Calculated properties

HSE06+SOC gives hole carriers in zinc-blende GaAs (space group F-43m) a Seebeck coefficient at 900 K (doping 1e+18 per cm³) of 614 μV/K, a Seebeck coefficient at 900 K (doping 1e+19 per cm³) of 418 μV/K, a Seebeck coefficient at 900 K (doping 1e+20 per cm³) of 234 μV/K and a Seebeck coefficient at 900 K (doping 1e+21 per cm³) of 102 μV/K. hybrid DFT (HSE06) predicts that K<sub>3</sub>FeO<sub>3</sub>(001) surface (space group C2/m) (top layer half a layer of K, then K, from the bulk band edges) (remark: The ionisation energy lies outside the usual range, so it may be wrong) has a surface ionization energy of 2.35 eV.